| Formula | Symmetry | Method | Contact hyperfine field at Fe [T] |
|---|---|---|---|
| monoclinic Y$_2$FeCrO$_6$ | P2$_1$/c, no. 14 | r2SCAN, contact part | 27.6 |